DFT results

Calculations on tetragonal TiCu5Ga2 in P4/mmm with r2SCAN yield an imaginary part of the interband dielectric function at 0.5 eV of 44, an imaginary part of the interband dielectric function at 0.75 eV of 28, an imaginary part of the interband dielectric function at 1 eV of 29, an imaginary part of the interband dielectric function at 1.25 eV of 27, an imaginary part of the interband dielectric function at 1.5 eV of 22 and an imaginary part of the interband dielectric function at 2 eV of 16.
Calculations on tetragonal La5AuGa4 in P4/mmm with r2SCAN yield a bulk modulus B of 58 GPa.
Calculations on P on the O site (P_O) (next to 1 Ni and 2 W) in monoclinic NiWO4 in P2/c (1 in every 16 substituted) with HSE06 (remark: not the ground state; doubtful) yield a calculated widest DOS gap near the Fermi level E_F of 1.191 eV. Measurements on undoped NiWO4 (wolframite, P2/c) find a band gap of 2.97 eV.
With r²SCAN+rVV10 with HSE06 band edges, we obtain for a vacancy on the Cu sublattice (V_Cu) in tetragonal Cu2HgSnTe4 in I-42m (under the most favorable growth conditions for the defect) a defect formation energy at mid-gap of 0.20 eV.